| compound | space group | system | theory | remark | result | measured |
|---|---|---|---|---|---|---|
| 2H-SnS2 | - | (0001)-plane biaxial strain: +0.5% | PET-OMat-S+D3(BJ) (machine-learned potential) | - | energy relative to the unstrained structure 0.502 meV per atom; mean biaxial stress (tension positive) 0.704 GPa | - |
| Na3NbO4 | R3m | - | r²SCAN | - | density 3.45 g/cm3; E_hull (compound itself excluded from the hull) 142 meV per atom; cohesive energy of the solid 4.92 eV per atom | Na3NbO4 (cubic): density = 3.83 g/cm³ |
| LiAg2F4 | C2/c | - | r²SCAN | - | density 5.12 g/cm3; E_hull (compound itself excluded from the hull) 31 meV per atom; cohesive energy of the solid 3.33 eV per atom; N(EF) 0.19 per eV per atom | - |
| 1T-LiTiS2 | #164 | - | GGA-PBE | - | heat of formation -1.45 eV per atom | - |
| ScMnC2 | P4/nmm | - | r²SCAN | - | density 4.82 g/cm3; cohesive energy of the solid 5.91 eV per atom; N(EF) 0.212 per eV per atom | - |
| rhombohedral Sc2B | #166 | - | r2SCAN, for the best-conducting or the mean polarisation | above a zero of ε1 at 0.95 eV that is too damped to count | energy of the lowest-lying plasmon mode for the most conducting or the mean polarization 15.67 eV | - |
| hexagonal Na2O2 | #189 | - | HSE06, on the structure from r2SCAN+rVV10 | - | ion-clamped dielectric constant from the HSE06 hybrid functional 2.29 | - |
| Zn2SSe | Pmn21 | As substituting for S, 25% As | GGA-PBE | - | calculated maximum gap around the Fermi energy 1.011 eV; calculated energy gap between occupied and unoccupied states 0.000 eV | - |